Calculated properties

| crystal | space group | system | functional | median free path (heat carriers) [nm] | median speed (heat carriers) [km/s] | median lifetime (heat carriers) [ps] |
|---|---|---|---|---|---|---|
| KBS2O8 | #130 | at 300 K | DFT-r2SCAN | 8.7 | 2.7 | 3.2 |
| BaAsS3 | #14 | at 300 K | r2SCAN+rVV10 | 37 | 1.9 | 17 |
| L10 MnIr | #123 | at 600 K | DFT-r2SCAN | 23 | 2.4 | 8.4 |
| Gd3BiO3 | #12 | at 600 K | DFT-r2SCAN | 12 | 2.0 | 5.9 |
| Lu6RuO12 | #148 | at 600 K | DFT-r2SCAN | 15 | 2.5 | 4.2 |
| Y2MgMnO6 | #14 | at 600 K | r2SCAN+U | 25 | 3.8 | 4.6 |
| δ-GeS2 | #142 | at 600 K | r2SCAN+rVV10 | 16 | 2.1 | 7.1 |
| Na2PtTeO6 | #163 | at 600 K | DFT-r2SCAN | 14 | 2.8 | 4.4 |
| SrBr2 | Pnma | at 300 K | r2SCAN+rVV10 | 22 | 1.5 | 13 |
| Ca4AsPO | #107 | at 300 K | DFT-r2SCAN | 20 | 3.4 | 5.1 |
| BaGe(BO3)2 | #148 | at 600 K | DFT-r2SCAN | 13 | 3.1 | 5.1 |
| TbMoO4F | #14 | at 300 K | DFT-r2SCAN | 26 | 2.3 | 9.2 |
| Na2CeS3 | #12 | at 300 K | DFT-r2SCAN | 17 | 2.3 | 6.8 |
| Zn2Sn2Sb3As | #5 | at 600 K | r2SCAN+rVV10 | 86 | 2.1 | 42 |
| V2MoSiO6 | P1 | at 600 K | r2SCAN+U | 23 | 4.6 | 4.6 |
| Sc2Se3 | #11 | at 600 K | r2SCAN+rVV10 | 20 | 2.3 | 7.6 |